When Sb2 Sc3 Se1 (space group No. 71) is calculated with vdW-DF-cx (remark: doubtful: it includes the strain energy of another functional's geometry), the formation energy is -1.22 eV per atom.
When trigonal Ta2C(01-11) on a monoclinic Y2Si2O7(110) substrate is calculated with r2SCAN+rVV10 (remark: this method failed a lab check: work of separation), the work of separation is 1.52 J/m².
We ran r2SCAN+SOC on Ag2 Br1 Cl2 Rb1 (space group No. 11) and found that its valence spin splitting is 0.00 meV, its valence spin splitting coefficient α is 0.00 eV Å, its conduction spin splitting is 0.00 meV and its conduction spin splitting coefficient α is 0.00 eV Å.
We ran MACE-MPA-0 (machine-learned potential) on Pd5 Ta1 (space group No. 65) ((010) plane strained biaxially by +0.8%) (remark: without LO-TO splitting) and found that its highest zone-center phonon frequency is 199 cm⁻¹.
When CH3NH3AsO2·H2O (space group No. 4) is calculated with r2SCAN+rVV10 and r2SCAN, the strongest Raman line is 447 cm-1, the strongest Raman line percent of area is 13, the strongest Raman line efficiency is 73 ×10⁻⁹ per cm per sr, the total Raman efficiency is 570 ×10⁻⁹ per cm per sr and the mean electronic permittivity is 2.58.
We ran r2SCAN shifted to the HSE06 gap on CaB2O4 (space group Pbcn) and found that its onset of direct absorption at 1 per μm is 7.40 eV, its calculated onset above band gap is 0.27 eV, its onset of direct absorption at 10 per μm is 8.35 eV, its direct absorption at 589 nm is 0.00 per μm and its efficiency of an ideal solar cell 0.5 μm thick by direct absorption is 0.0 %.
We ran r2SCAN on Mo10 Pb1 Re2 S10 Se6 Th1 (space group No. 2) and found that its lattice thermal conductivity in its best direction at 300 K by the Boltzmann equation in r2SCAN is 1.64 W/(m K).
When Ca1 Co4 Ge4 Sr1 (space group No. 65) is calculated with PBEsol+DMFT, the largest lasting moment of a d shell in the paramagnet is 0.137 μB, the largest instantaneous moment of a d shell is 1.395 μB and the mass enhancement of the quasiparticles is 1.292.
We ran r2SCAN+D3(BJ)-ATM+SOC on a two-dimensional crystal of Ga1 In1 S1 Te1 (space group No. 160) (2-layer stack) and found that its cleavage energy is 0.25 J/m².
When ZnMo2O4 (space group Fd-3m) is calculated with r2SCAN+U, the energy above hull is 0.0 meV/atom and the density is 6.34 g/cm³.
We ran r2SCAN on Ag2 Bi1 Mn1 S4 (space group No. 31) and found that its sizes of spin moments (with spin-orbit coupling, Mn) is 3.77 μB and its net spin moment (with spin-orbit coupling) is 3.97 μB per formula unit.
When As2 Cu1 O2 Y2 Zn1 (space group No. 115) is calculated with r2SCAN, the formation energy is -1.98 eV per atom.
We ran r2SCAN on Cu1 In1 Se3 Ti1 (space group No. 63) and found that its plasma frequency is 0.65 eV, its rms Fermi velocity is 2.13 ×10⁵ m/s, its resistivity times mean free path is 281 ×10⁻¹⁶ Ω m², its lowest plasma frequency is 0.33 eV, its highest plasma frequency is 0.91 eV and its resistivity times mean free path along best axis is 148 ×10⁻¹⁶ Ω m².
When Cs3(NH3)4H3 (space group I-43d) is calculated with r2SCAN shifted to the HSE06 gap, the onset of direct absorption at 10 per μm is 5.33 eV, the direct absorption at 589 nm is 0.00 per μm and the efficiency of an ideal solar cell 0.5 μm thick by direct absorption is 0.0 %.
When Ag2 Cr1 O4 (space group No. 62) is calculated with MS2, the formation energy is -0.99 eV per atom. Measurements on it find a formation enthalpy of -732 kJ/mol (298 K).
When Ge1 P2 Sc6 Te3 (space group No. 12) is calculated with r2SCAN, the electrons per atom (filled shells, Sc 3d) is 1.8, the band centre from the Fermi level (filled shells, Sc 3d) is -2.79 eV, the electrons per atom (filled shells, Ge 4s) is 1.4, the band centre from the Fermi level (filled shells, Ge 4s) is -8.59 eV, the electrons per atom (filled shells, Ge 4p) is 3.4 and the band centre from the Fermi level (filled shells, Ge 4p) is -2.07 eV.
We ran r2SCAN+rVV10 on β-ThCl4(001) on a cubic SrTiO3(100) substrate and found that its work of separation is 1.08 J/m², its shortest distance across is 2.39 Å and its interface dipole is 1.61 eV.
We ran r2SCAN on cubic In2Ge2O7 and found that its mean electron effective mass is 0.23 electron masses.
We ran r2SCAN on Ti4InC2Bi (space group P-6m2) and found that its interband ε2 (3 eV) is 13 and its interband ε2 (5 eV) is 12.
When conduction electrons in low-pressure Mg3BN3 is calculated with HSE06+SOC, the highest power factor over relaxation time (300 K) is 2.6 ×10¹⁰ W/(m K² s), the highest power factor over relaxation time (600 K) is 7.2 ×10¹⁰ W/(m K² s) and the highest power factor over relaxation time (900 K) is 12 ×10¹⁰ W/(m K² s).
When Cu1 Pd1 Sb2 (10-11) (space group No. 164) is calculated with r2SCAN, the work function is 4.52 eV.
When Fe1 Ta1 Te2 (space group No. 8) is calculated with r2SCAN+rVV10, the elastic constant (C11) is 155 GPa, the elastic constant (C12) is 69.2 GPa, the elastic constant (C13) is 12.6 GPa, the elastic constant (C22) is 156 GPa, the elastic constant (C23) is 12.6 GPa and the elastic constant (C33) is 37.2 GPa.
When Al1 Cd2 Li1 Te4 (space group No. 121) is calculated with HSE06+D3, the calculated least direct gap is 2.63 eV, the calculated band gap with spin-orbit coupling is 2.33 eV, the density is 5.21 g/cm³ and the energy above competing phases is 2 meV/atom.
We ran r2SCAN on a-MgCoZrAl (atomic ratio Mg:Co:Zr:Al = 36:27:22:15) (remark: a learned potential made the glass) and found that its density is 4.542 g/cm³, its mean coordination is 12.17, its mean bond length is 2.923 Å and its formation energy is -0.046 eV/atom.
We ran PBEsol+DMFT on Al3 Co2 Nb3 (space group No. 189) (same cell size and shape as Nb3Co2In3) and found that its largest lasting moment of a d shell in the paramagnet is 0.513 μB, its largest instantaneous moment of a d shell is 1.770 μB and its mass enhancement of the quasiparticles is 1.573.
We ran N12 on BaVN3 (space group Cmcm) (at 16 GPa) and found that its density of states within about 0.2 eV of the Fermi level is 0.241 states/eV per atom.
We ran r2SCAN+rVV10 on CsTl2U3S8 (space group Cm) and found that its energy above hull is 68 meV/atom, its cohesive energy is 4.84 eV/atom, its density is 5.57 g/cm³ and its formation energy with spin-orbit coupling is -1.392 eV/atom.
When Ba1 In2 Pd2 Sr1 (space group No. 164) is calculated with r2SCAN, the colour CIELAB (L*) is 84, the colour CIELAB (a*) is -5, the colour CIELAB (b*) is 21 and the colour CIELAB (C*) is 22.
When La2 O7 Pt2 (space group No. 227) (absolute temperature 600 K) is calculated with r2SCAN, the lattice thermal conductivity is 5.7 W/(m K), the isotopically pure lattice thermal conductivity is 5.7 W/(m K), the lattice thermal conductivity in 100 nm grains is 3.7 W/(m K), the lattice thermal diffusivity is 2.0 mm²/s, the isochoric heat capacity is 2.91 MJ/(m³ K) and the heat capacity weighted anharmonic linewidth percent of frequency is 3.4.
We ran r2SCAN+U on KBa5Fe7O16 (space group I-4) and found that its largest atomic moment is 3.71 μB, its magnetisation is 0.10 T and its lead of parallel spins over the best other order is -250 meV per magnetic atom.
We ran r2SCAN on Ag2 Cs3 F9 Sc1 (space group No. 164) and found that its calculated whole band gap of the insulating spin is 4.20 eV.
We ran r2SCAN on Co14 Ir1 Ni1 (space group No. 123) and found that its volume is 11.1 Å³ per atom.